DFT results

tetragonal Ti5Co4Ga (P4/mmm, tetragonal)
functional: r2SCAN meta-GGA
avg. Bader vol. (Ti): 10.3 Å3
avg. Bader vol. (Co): 16.8 Å3
avg. Bader vol. (Ga): 19.2 Å3

tetragonal NbGa2 (I4_1/amd, tetragonal)
functional: r2SCAN meta-GGA
avg. Bader vol. (Nb): 15.9 Å3
avg. Bader vol. (Ga): 16.2 Å3

Na2LaAcTe4 (P2/m)
functional: r2SCAN+rVV10
avg. Bader vol. (Na): 10.5 Å3
avg. Bader vol. (La): 23.8 Å3
avg. Bader vol. (Ac): 27.1 Å3
avg. Bader vol. (Te): 52.5 Å3

KH2PO4 (P-1)
functional: r2SCAN meta-GGA
avg. Bader vol. (K): 19.8 Å3
avg. Bader vol. (H): 1.2 Å3
avg. Bader vol. (P): 2.9 Å3
avg. Bader vol. (O): 17.8 Å3